## SnO (stannous oxide) (space group I4/m, no. 87)
rev-vdW-DF2 results
cell volume: 348.2 Å³
number of formula units Z: 8

## half-Heusler CoNbSb
HSE06 results
unit cell volume: 205.7 Å³
number of atoms in the cell: 12
volume per atom: 17.14 Å³

## CrRuO4 (space group Cmmm)
r2SCAN+U results
volume of the unit cell: 121.7 Å³
number of atoms in the cell: 12

## Ru2CuAl9 (space group P-3m1, no. 164)
HSE12s results
cell volume V: 171.1 Å³
number of atoms in the cell: 12

## InGaP2 (space group P3m1, no. 156)
optB88-vdW results
unit cell volume: 96.28 Å³
number of formula units Z: 1
volume per atom: 24.07 Å³

## DyLaRu6C4 (space group P6/mmm)
PBE results
cell volume V (12 atoms): 153.9 Å³
volume per atom: 12.82 Å³

## NbRuIr2 (space group P4/mmm, no. 123)
MACE-MPA-0 (machine-learned potential) results
unit-cell volume: 60.68 Å³
number of atoms in the cell: 4

## LiScO2 (lithium scandate) (space group P41212, no. 92)
LDA results
unit cell volume: 195.3 Å³
number of atoms in the cell: 16

## CsNaTiO3 (space group Cmcm)
r2SCANh results
unit cell volume (24 atoms): 376.5 Å³
volume per atom: 15.69 Å³

## TlBiSe2 (thallium bismuth selenide) (space group R3m, no. 160)
HSE06 results
unit cell volume (hexagonal axes, 12 atoms): 366.3 Å³

## Zr3TiO8 (space group Cmmm, no. 65)
r2SCAN+D3(BJ)-ATM results
cell volume V (24 atoms): 292.0 Å³
volume per atom: 12.17 Å³

## Zr2S (space group P63/mmc, no. 194)
r²SCAN results
unit cell volume: 122.6 Å³
number of atoms in the cell: 6
volume per atom: 20.43 Å³

## AlP (aluminium phosphide) (space group P42/mnm, no. 136)
HSE06 results
unit cell volume: 172.0 Å³
number of formula units Z: 4

## Bi4As2Se3 (space group P-3m1, no. 164)
r2SCAN+D4 results
unit cell volume: 253.5 Å³
number of atoms in the cell: 9

## Cs2SiCl4 (space group Cm, no. 8)
r²SCAN results
volume of the conventional unit cell: 497.6 Å³
number of formula units Z: 2

## WNbC2 (space group P-6m2, no. 187)
PET-OMAD-S (machine-learned potential) results
unit cell volume: 43.16 Å³
number of formula units Z: 1

## Sr2ZrSnO6 (space group I4/m, no. 87)
rigid-ion Morse (force field) results
unit-cell volume: 275.0 Å³
number of atoms in the cell: 20

## Cd4P2Cl3 (space group Pa-3)
r2SCAN+rVV10 results
unit cell volume: 1782 Å³
number of atoms in the cell: 72

## WNi2 (space group C2/m, no. 12)
PET-OMat-S (machine-learned potential) results
unit cell volume (Z = 4): 149.8 Å³
volume per atom: 12.48 Å³

## NaLiTa2S4 (space group P-3m1, no. 164)
r²SCAN results
unit cell volume: 133.2 Å³
number of atoms in the cell: 8

## BiNbO4 (bismuth niobate) (space group Pnna, no. 52)
LDA results
cell volume: 320.9 Å³
number of formula units Z: 4

## Ti2NbSn (space group Fm-3m, no. 225)
PBEsol results
unit cell volume (16 atoms): 276.8 Å³
volume per atom: 17.30 Å³

## BaVZnF6 (space group P312, no. 149)
MACE-MPA-0+D3(BJ) (machine-learned potential) results
unit cell volume (Z = 1): 146.0 Å³

## BSeF (space group Amm2, no. 38)
r2SCAN+D3(BJ) results
unit cell volume: 117.3 Å³
number of atoms in the cell: 6
volume per atom: 19.55 Å³